α-mercury sulfide
functional: r2SCAN+rVV10
lowest optical phonon frequency ω_opt(Γ): 37 1/cm
highest phonon frequency at Γ with the non-analytical term correction: 358 1/cm

tetragonal Br₄I₂PdRb₂ (#139)
functional: r2SCAN+rVV10
lowest optical phonon frequency ω_opt(Γ): 32 1/cm
highest phonon frequency at Γ with the non-analytical term correction: 262 1/cm
mean infrared-active phonon frequency: 55 1/cm

tetragonal CsF₅Hf (#83)
functional: r2SCAN+rVV10
lowest optical phonon frequency ω_opt(Γ): 64 1/cm
highest phonon frequency at Γ with the non-analytical term correction: 608 1/cm

orthorhombic IPbTeTl (#36)
functional: r2SCAN+rVV10
lowest optical phonon frequency ω_opt(Γ): 18 1/cm
highest phonon frequency at Γ with the non-analytical term correction: 126 1/cm
mean infrared-active phonon frequency: 34 1/cm